When tetragonal Cu$_{8}$Zn$_{15}$BeAl$_{8}$S$_{32}$ (#82) is calculated with B3LYP, the magnetic moment is 0.00 μB per formula unit.

We ran r2SCAN on LiYbSb (Pnma) and found that its magnetic moment is 0.00 μB per formula unit.

We ran revPBE+D3 on C14 YOs2 (P63/mmc) and found that its magnetic moment is 0.00 μB per formula unit.

When orthorhombic barium calcium silicide BaCaSi (#62) is calculated with r2SCAN, the magnetic moment is 0.00 μB per formula unit.

We ran r2SCAN on hexagonal barium tantalum sulfide BaTaS$_{3}$ (#194) and found that its magnetic moment is 0.00 μB per formula unit.

When orthorhombic magnesium iron gallium oxide MgFeGaO$_{4}$ (#74) is calculated with r2SCAN, the magnetic moment is 0.00 μB per formula unit.

We ran r2SCAN on cubic Laves phase YbIr$_{2}$ and found that its magnetic moment is 0.00 μB per formula unit.

We ran PBE on trigonal Pd-Co-Ni compound PdCoNi (#156) (remark: another spin order may be lower) and found that its magnetic moment is 2.79 μB per formula unit.

When monoclinic C$_{8}$H$_{12}$N$_{6}$NiO$_{6}$ (#14) is calculated with r2SCAN+rVV10, the magnetic moment is 0.00 μB per formula unit.

When orthorhombic Hf-Zn-Al compound Hf$_{2}$Zn$_{3}$Al (#25) is calculated with r2SCAN, the magnetic moment is 0.00 μB per formula unit.

When tetragonal Fe-Ni-Ga compound Fe$_{2}$NiGa (#131) is calculated with PBE, the magnetic moment is 4.8 μB per formula unit.

We ran r2SCAN on tetragonal Fe$_{2}$Ni$_{10}$AsP (#139) (remark: another spin order may be lower) and found that its magnetic moment is 10.20 μB per formula unit.